In2O3-SnO2-MgO-SiO2 glass (27.8 mol% SnO2, 26.4 mol% MgO and 6.9 mol% SiO2, balance In2O3) by r2SCAN+rVV10 (remark: a learned potential made the glass) → harmonic specific heat at 500 K 0.478 kJ/(kg K), harmonic specific heat at 600 K 0.493 kJ/(kg K)